Simulation summary

formula, symmetry, system, functional, result
SrCaMgSbAs, "Cmc21, no. 36", at 300 kelvin, r2SCAN+rVV10, phonon frequency at 50% of cumulative κ_lat (grain size 100 nm) 56 cm^-1; phonon frequency at 90% of cumulative κ_lat (grain size 100 nm) 109 cm^-1
BeGeN2, "Pna21, no. 33", at 300 kelvin, r²SCAN, phonon frequency at 50% of cumulative κ_lat (grain size 100 nm) 149 cm^-1; phonon frequency at 90% of cumulative κ_lat (grain size 100 nm) 302 cm^-1
half-Heusler TiRhBi, -, at 300 kelvin, r²SCAN, phonon frequency at 50% of cumulative κ_lat (grain size 100 nm) 65 cm^-1; phonon frequency at 90% of cumulative κ_lat (grain size 100 nm) 164 cm^-1
Cs2AlP3O10, "P21/c, no. 14", at 300 kelvin, r²SCAN, phonon frequency at 50% of cumulative κ_lat (grain size 100 nm) 41 cm^-1; phonon frequency at 90% of cumulative κ_lat (grain size 100 nm) 326 cm^-1
Li2Mg2Si4O11, "P-1, no. 2", at 300 kelvin, r²SCAN, phonon frequency at 50% of cumulative κ_lat (grain size 100 nm) 68 cm^-1; phonon frequency at 90% of cumulative κ_lat (grain size 100 nm) 425 cm^-1
MgBe2Te3, Cc, at 300 K, r2SCAN+rVV10, phonon frequency at 50% of cumulative κ_lat (grain size 100 nm) 74 cm^-1; phonon frequency at 90% of cumulative κ_lat (grain size 100 nm) 114 cm^-1
Ca2ZnAsP, "Cmc21, no. 36", at 600 kelvin, r²SCAN, phonon frequency at 50% of cumulative κ_lat (grain size 100 nm) 66 cm^-1; phonon frequency at 90% of cumulative κ_lat (grain size 100 nm) 173 cm^-1
CdBeSe2, "Pmc21, no. 26", at 300 kelvin, r²SCAN, phonon frequency at 50% of cumulative κ_lat (grain size 100 nm) 56 cm^-1; phonon frequency at 90% of cumulative κ_lat (grain size 100 nm) 154 cm^-1
La2CoGaO6, R-3, at 600 K, r2SCAN+U, phonon frequency at 50% of cumulative κ_lat (grain size 100 nm) 105 cm^-1; phonon frequency at 90% of cumulative κ_lat (grain size 100 nm) 397 cm^-1
GdZnAsO, "P4/nmm, no. 129", at 600 kelvin, r²SCAN, phonon frequency at 50% of cumulative κ_lat (grain size 100 nm) 74 cm^-1; phonon frequency at 90% of cumulative κ_lat (grain size 100 nm) 397 cm^-1
SnSiS3, "P21/c, no. 14", at 300 kelvin, r2SCAN+rVV10, phonon frequency at 50% of cumulative κ_lat (grain size 100 nm) 38 cm^-1; phonon frequency at 90% of cumulative κ_lat (grain size 100 nm) 460 cm^-1
LiMnPO4, Cmcm, at 300 K, r2SCAN+U, phonon frequency at 50% of cumulative κ_lat (grain size 100 nm) 104 cm^-1; phonon frequency at 90% of cumulative κ_lat (grain size 100 nm) 225 cm^-1
BaNi2V2O8, "R-3, no. 148", at 300 kelvin, r2SCAN+U, phonon frequency at 50% of cumulative κ_lat (grain size 100 nm) 79 cm^-1; phonon frequency at 90% of cumulative κ_lat (grain size 100 nm) 255 cm^-1
EuIr4In2Ge4, "I-42m, no. 121", at 600 kelvin, r²SCAN, phonon frequency at 50% of cumulative κ_lat (grain size 100 nm) 49 cm^-1; phonon frequency at 90% of cumulative κ_lat (grain size 100 nm) 111 cm^-1
ZrRuIrGa, F-43m, at 300 K, r²SCAN, phonon frequency at 50% of cumulative κ_lat (grain size 100 nm) 99 cm^-1; phonon frequency at 90% of cumulative κ_lat (grain size 100 nm) 174 cm^-1
NdCrOS2, "C2/m, no. 12", at 600 kelvin, r²SCAN, phonon frequency at 50% of cumulative κ_lat (grain size 100 nm) 86 cm^-1; phonon frequency at 90% of cumulative κ_lat (grain size 100 nm) 261 cm^-1
Li2CaHfF8, "I-4, no. 82", at 300 kelvin, r²SCAN, phonon frequency at 50% of cumulative κ_lat (grain size 100 nm) 58 cm^-1; phonon frequency at 90% of cumulative κ_lat (grain size 100 nm) 212 cm^-1
Cs2GeSe4, "C2/m, no. 12", at 300 kelvin, r2SCAN+rVV10, phonon frequency at 50% of cumulative κ_lat (grain size 100 nm) 25 cm^-1; phonon frequency at 90% of cumulative κ_lat (grain size 100 nm) 56 cm^-1
MgSnTeO6, "P-31c, no. 163", at 600 kelvin, r²SCAN, phonon frequency at 50% of cumulative κ_lat (grain size 100 nm) 114 cm^-1; phonon frequency at 90% of cumulative κ_lat (grain size 100 nm) 267 cm^-1
Ca2(BO3)Cl, "P21/c, no. 14", at 600 kelvin, r²SCAN, phonon frequency at 50% of cumulative κ_lat (grain size 100 nm) 76 cm^-1; phonon frequency at 90% of cumulative κ_lat (grain size 100 nm) 199 cm^-1
2H-LiNbS2, P63/mmc, at 600 K, r²SCAN, phonon frequency at 50% of cumulative κ_lat (grain size 100 nm) 138 cm^-1; phonon frequency at 90% of cumulative κ_lat (grain size 100 nm) 177 cm^-1
ordered Mg0.5Zn0.5Te, "I-42d, no. 122", at 300 kelvin, r2SCAN+rVV10, phonon frequency at 50% of cumulative κ_lat (grain size 100 nm) 42 cm^-1; phonon frequency at 90% of cumulative κ_lat (grain size 100 nm) 88 cm^-1
double perovskite La2MgSnO6, -, at 600 kelvin, r²SCAN, phonon frequency at 50% of cumulative κ_lat (grain size 100 nm) 60 cm^-1; phonon frequency at 90% of cumulative κ_lat (grain size 100 nm) 300 cm^-1
CaNb2O3(PO4)2, "C2/c, no. 15", at 600 kelvin, r²SCAN, phonon frequency at 50% of cumulative κ_lat (grain size 100 nm) 90 cm^-1; phonon frequency at 90% of cumulative κ_lat (grain size 100 nm) 725 cm^-1
α-quartz-type FePO4, -, at 300 kelvin, r2SCAN+U, phonon frequency at 50% of cumulative κ_lat (grain size 100 nm) 55 cm^-1
MnCr(PO4)2, "P21/m, no. 11", at 600 kelvin, r2SCAN+U, phonon frequency at 50% of cumulative κ_lat (grain size 100 nm) 91 cm^-1; phonon frequency at 90% of cumulative κ_lat (grain size 100 nm) 236 cm^-1
ordered inverse spinel Mg2MnO4, -, at 600 kelvin, r2SCAN+U, phonon frequency at 50% of cumulative κ_lat (grain size 100 nm) 115 cm^-1; phonon frequency at 90% of cumulative κ_lat (grain size 100 nm) 274 cm^-1
spinel MgSc2Te4, -, at 300 kelvin, r2SCAN+rVV10, phonon frequency at 50% of cumulative κ_lat (grain size 100 nm) 41 cm^-1; phonon frequency at 90% of cumulative κ_lat (grain size 100 nm) 106 cm^-1
Cu2HgSiSeS3, "Cm, no. 8", at 300 kelvin, r²SCAN, phonon frequency at 50% of cumulative κ_lat (grain size 100 nm) 38 cm^-1; phonon frequency at 90% of cumulative κ_lat (grain size 100 nm) 94 cm^-1
spinel Y2MgS4, -, at 600 kelvin, r²SCAN, phonon frequency at 50% of cumulative κ_lat (grain size 100 nm) 59 cm^-1; phonon frequency at 90% of cumulative κ_lat (grain size 100 nm) 159 cm^-1